* CaZn in P4/mmm: SevenNet-l3i5 (machine-learned potential) unit cell volume 50.18 Å³, number of formula units Z 1
* Li4Ni5O7 in P-3m1: r²SCAN unit cell volume (Z = 1) 136.3 Å³
* Sc4Te3S4 in C2/m: HSE06 volume of the unit cell (22 atoms) 520.1 Å³, volume per atom 23.64 Å³
* Hg4CdSeTe4 in R3m: PET-OMAD-S (machine-learned potential) volume of the unit cell (hexagonal axes) 1002 Å³, number of formula units Z 3
* CuScSe2 in P3m1: r2SCAN+rVV10 volume of the conventional unit cell 82.56 Å³, number of formula units Z 1
* NaPtBi in P4/nmm: r²SCAN volume of the conventional unit cell (6 atoms) 152.0 Å³, volume per atom 25.34 Å³
* ZrNbHg6 in Amm2: r²SCAN unit cell volume 993.6 Å³, number of formula units Z 6, volume per atom 20.70 Å³
* GaNbO4 (gallium orthoniobate) in C2/m: MACE-MPA-0 (machine-learned potential) cell volume 312.4 Å³, number of formula units Z 4, volume per atom 13.02 Å³
* Hf3Pt4 in I4/mmm: r²SCAN unit cell volume (Z = 2) 252.6 Å³
* NiAs-type chromium monoantimonide: PBE unit cell volume 82.34 Å³, number of formula units Z 2
* SiSe2O6 in P21/c: optPBE-vdW volume of the conventional unit cell (18 atoms) 239.9 Å³
* BiZr2Se6 in C2/m: r2SCAN+rVV10 unit cell volume 483.8 Å³, number of atoms in the cell 18
* D022 NbGa3: PBEsol unit cell volume (8 atoms) 124.2 Å³
* YZn2Al2 in P4/nmm: PBEsol unit cell volume (10 atoms) 179.4 Å³, volume per atom 17.94 Å³
* AgAs3 in R-3m: OFR2 volume of the unit cell (hexagonal axes, Z = 3) 231.1 Å³
* BaCe4Rh5 in Cmcm: PBE unit cell volume 959.2 Å³, number of atoms in the cell 40
* Ru2AlGe in P4/mmm: LAK unit cell volume (4 atoms) 54.76 Å³
* CoPtSi in F-43m: LDA unit cell volume 157.8 Å³, number of formula units Z 4
* TaNi2Cu in Pmmm: r²SCAN unit cell volume (Z = 1) 49.96 Å³
* AlVO4 in Cmcm: r²SCAN unit cell volume (24 atoms) 258.2 Å³
* WMoN2 in P3m1: PBE conventional cell volume 81.78 Å³, number of formula units Z 2, volume per atom 10.22 Å³
* HfZrGeSiO8 in I-4: AM05 unit cell volume 241.7 Å³, number of formula units Z 2
* Cs3Ag3Bi2 in P-3m1: r2SCAN+rVV10 volume of the conventional unit cell (8 atoms) 321.5 Å³
* TiNi2Si2 in I4/mmm: OFR2 cell volume (10 atoms) 126.5 Å³